Calculated properties

crystal & theory & valence offset (film less substrate) [eV] & conduction offset (film less substrate) [eV] \\
\hline
Pbam Bi2Al4O9(010) on Pnnm OsSb2(110) & r²SCAN+rVV10 with HSE06 band edges & -2.31 & 0.662 \\
film of 4H SiC(10-10) on rhombohedral KLaTe2(10-14) & r²SCAN+rVV10 with HSE06 band edges & -0.806 & 0.377 \\